We ran r2SCAN+U+rVV10 on MoTlCs₂Br₆ [Fm3̄m] and found that its conduction-band effective mass is 1.40 m0.
We ran r2SCAN on zircon-type LuVO4 [I41/amd] and found that its conduction-band effective mass is 1.18 m0.
We ran r2SCAN+rVV10 on K₂GeTeS₂ [C2/m] and found that its conduction-band effective mass is 0.94 m0.
When C₈H₁₀ [P2₁/c] is calculated with r2SCAN+rVV10, the conduction-band effective mass is 2.00 m0.